MS-PBEl run on cubic ZrO₂ finished: conventional cell volume (12 atoms) = 133.6 Å³